We ran DFT-r2SCAN on zircon-type HfSiO4 and found that its electron polaron level depth (E_CBM − ε_pol) is 1.33 eV, its energy gain on self-trapping of an excess electron is 0.55 eV and its energy gain from electron self-localization on a metal or metalloid atom is 0.55 eV.